Computed values

Task: estimate the derived from the RPA on formation and cohesion (on PBEsol's orbitals) result for Zn4Pd3 (R-3m).
Answer: RPA formation energy of the compound per Zn atom -0.89 eV